First-principles data

2H-WSe2 in P63/mmc, Sn on Se's site by r²SCAN+rVV10 with HSE06 band edges → unpaired-spin count for q = +1 1, unpaired-spin count for q = -1 1, unpaired-spin count for q = -2 0.00